Computed values

With r²SCAN, we obtain for VMnCo₄Ge₂ in I4₁/amd a maximum local magnetic moment of 3.43 Bohr magnetons, a Js of 1.00 T, a magnitude of the spin polarisation P at the Fermi energy of 100 % and a min(E_non-FM) − EFM of 123 meV per magnetic atom.

Calculations on CoPt5Zn4 in P4/mmm with r²SCAN yield an ε″ (interband, 3 eV) of 12 and an ε″ (interband, 5 eV) of 6.4.